First-principles data

[MACE-MPA-0 (machine-learned potential)] TaNbN (Cm): cell volume = 246.4 Å³, number of formula units Z = 6
[PET-OMat-S+D3(BJ) (machine-learned potential)] BiSbSeTe2 (R3m): unit cell volume (hexagonal axes, 15 atoms) = 459.1 Å³
[r²SCAN] Ti10Sn2C9 (P-3m1): cell volume (21 atoms) = 247.2 Å³
[r2SCAN+rVV10] GeBi4STe6 (P-3m1): volume of the unit cell (Z = 1) = 387.3 Å³
[Stillinger-Weber (force field)] Hg5S2Te3 (I-4m2): volume of the unit cell = 599.6 Å³, number of formula units Z = 2
[GGA-PBEsol] Sr2ThLi2Te5 (C2/m): unit cell volume = 625.3 Å³, number of formula units Z = 2, volume per atom = 31.26 Å³
[AM05] Hg2TeS (P-4m2): cell volume V = 117.2 Å³, number of formula units Z = 1
[GGA-PBEsol] HfZrSiN4 (I212121): cell volume V (28 atoms) = 344.6 Å³
[SevenNet-l3i5 (machine-learned potential)] RbMo3Se3 (P63/m): unit cell volume (14 atoms) = 360.0 Å³
[r²SCAN] BaHo2PdO5 (P4/mbm): unit cell volume (Z = 2) = 246.2 Å³
[HSE] LaIn2Al2 (I4/mmm): cell volume V = 243.1 Å³, number of atoms in the cell = 10, volume per atom = 24.31 Å³
[GGA-PBE] RbTaF6 (P63mc): volume of the unit cell (Z = 2) = 537.0 Å³, volume per atom = 33.56 Å³
[rev-vdW-DF2] CrClBr2 (C2/m): volume of the unit cell (Z = 4) = 402.9 Å³
[HSE] wurtzite GaP: volume of the unit cell (Z = 2) = 81.61 Å³
[GGA-PBEsol] LaYGaIn (F-43m): unit-cell volume (Z = 4) = 411.8 Å³
[r²SCAN] chalcopyrite ZnSnP2 (I-42d): unit cell volume (16 atoms) = 361.6 Å³